Compound & Space group & System & Method & Result & measured \\
\hline
monoclinic GaZnCuSe₃ & Cm & Mg(Cu), at the defect's most favorable μ limit & r2SCAN with HSE06 band edges & defect formation energy at mid-gap 0.39 eV & - \\
NbAu8 & I4/mmm & - & r²SCAN & average Bader charge of Nb 1.29 e; average Bader charge of Au -0.16 e & - \\
hexagonal perovskite Ti₄La₄BaO₁₅ & - & - & r²SCAN & energy above the hull (EAH) 20 meV per atom; cohesion energy 6.88 eV per atom; volumetric mass density 6.27 g cm⁻³ & - \\
orthorhombic InBiSr₂S₅ & Cmc2₁ & - & HSE & calculated VBM–CBM gap 2.4 eV & - \\
Ba2SrBN3 & P4/mmm & (110) surface, ending in Ba2SrBN3 over Ba2SrBN3 & r²SCAN & scalar surface stress ½ Tr f (positive if tensile) 1.3 N/m & - \\
corundum-type vanadium sesquioxide & - & - & SCAN & shear modulus (isotropic average) 101 GPa; tensile modulus (isotropic) 262 GPa; ν_iso 0.299; C11 333 GPa; C12 139 GPa; C13 166 GPa & shear modulus = 81.2 GPa (α-Al2O3 type (trigonal), single crystal, 298 K, Hill average, ultrasonic pulse), Poisson's ratio = 0.294 (α-Al2O3 type (trigonal), single crystal, 298 K, Hill average, ultrasonic pulse), C11 = 256 GPa (high-temperature metallic phase, 273 K), C12 = 71 GPa (trigonal, single crystal, 293 K, ultrasonic), C13 = 148 GPa (trigonal, single crystal, 293 K, ultrasonic) \\
UIr2Si2 & I4/mmm & - & r²SCAN & ε″ (interband, 3 eV) 13; ε″ (interband, 5 eV) 9.7 & - \\
monoclinic SnCoBi₂O₆ & P2₁/c & - & r2SCAN+U & C44 82.6 GPa; C55 70.7 GPa; C66 41.9 GPa; C15 3.5 GPa; C25 2.5 GPa; C35 2.8 GPa & - \\